Calculated properties

r2SCAN, with independent particles run on BiCa3O6 [#148] finished: film k at 248 nm = 0.15, real part of the film's complex refractive index at 248 nm = 1.65